Q: What does r2SCAN+D3(BJ) give for ZrSnS2Se2 (space group Cm)?
A: The cell volume (12 atoms) is 296.6 Å³.

Q: What does GGA-PBEsol give for the V-Pt-Ni compound VPtNi (space group P-6m2)?
A: The cell volume is 38.11 Å³, the number of atoms in the cell is 3 and the volume per atom is 12.70 Å³.

Task: estimate the WC result for the Mg-Rh-In compound Mg2Rh3In (space group Cmmm).
Answer: cell volume 185.7 Å³ and number of formula units Z 2

Task: estimate the GGA-PBEsol result for CaAu2GeS4 (space group I222).
Answer: cell volume (Z = 2) 363.0 Å³

Q: What does MACE-MPA-0 (machine-learned potential) give for Mn6CoNiP8 (manganese cobalt nickel phosphide) (space group Cm)?
A: The cell volume (Z = 2) is 364.0 Å³.

Q: What does r²SCAN give for the Al-Cu compound AlCu (space group P-6m2)?
A: The cell volume is 26.51 Å³ and the number of formula units Z is 1.

Task: estimate the GGA-PBEsol result for Fe2PO5 (space group Imma).
Answer: cell volume (32 atoms) 355.4 Å³ and volume per atom 11.11 Å³

Task: estimate the r²SCAN result for ordered Ta0.5Nb0.5N (space group P3m1).
Answer: cell volume (12 atoms) 156.4 Å³

Q: What does r2SCAN+rVV10 give for CuPt2F12 (copper platinum fluoride) (space group P-1)?
A: The cell volume (Z = 1) is 179.2 Å³ and the volume per atom is 11.95 Å³.

Task: estimate the PET-MAD-S 1.6 (machine-learned potential) result for Mo3N (molybdenum nitride) (space group R-3c).
Answer: cell volume (hexagonal axes) 315.8 Å³, number of formula units Z 6 and volume per atom 13.16 Å³

Task: estimate the r2SCAN+rVV10 result for CsPbH3 (cesium lead hydride) (space group Pm-3m).
Answer: cell volume 97.15 Å³ and number of atoms in the cell 5

Task: estimate the SevenNet-l3i5 (machine-learned potential) result for Pb2FeNbO6 (space group P4/mmm).
Answer: cell volume (Z = 1) 133.2 Å³

Task: estimate the r²SCAN result for the Cr-Mn-Al compound Cr3MnAl2 (space group P4mm).
Answer: cell volume (Z = 1) 81.96 Å³

Task: estimate the GGA-PBEsol result for weberite-type La3NbO7 (space group Pnma).
Answer: cell volume (Z = 4) 650.9 Å³

Q: What does r²SCAN give for Dy15AsO24 (space group P1)?
A: The cell volume (40 atoms) is 597.2 Å³ and the volume per atom is 14.93 Å³.

Task: estimate the r²SCAN result for the Mg-Zr-Ag compound Mg2ZrAg (space group P4/mmm).
Answer: cell volume (4 atoms) 81.20 Å³

Task: estimate the PBE+U result for EuNd4Co10As10 (europium neodymium cobalt arsenide) (space group I4/mmm).
Answer: cell volume (50 atoms) 846.5 Å³

Q: What does LDA+U give for KScTe4 (potassium scandium telluride) (space group P4/nbm)?
A: The cell volume (12 atoms) is 356.7 Å³.

Q: What does r²SCAN give for SnSi7 (space group P-4m2)?
A: The cell volume is 173.6 Å³, the number of atoms in the cell is 8 and the volume per atom is 21.70 Å³.

Task: estimate the LDA result for Sn3Ge4S3Se4 (space group R3m).
Answer: cell volume (hexagonal axes) 924.0 Å³ and number of atoms in the cell 42

Q: What does PET-OMat-S (machine-learned potential) give for Sc2Ni5RhB4 (space group Cmmm)?
A: The cell volume is 260.4 Å³ and the number of formula units Z is 2.

Q: What does r²SCAN give for the Hf-Zr-Al compound Hf2Zr2Al3 (space group P6/mmm)?
A: The cell volume is 136.0 Å³ and the number of atoms in the cell is 7.

Task: estimate the MACE-MPA-0 (machine-learned potential) result for InSc3N4 (space group P-6m2).
Answer: cell volume (8 atoms) 110.2 Å³

Task: estimate the HSE result for AgZn2GaSe4 (silver zinc gallium selenide) (space group Fmm2).
Answer: cell volume 769.7 Å³ and number of formula units Z 4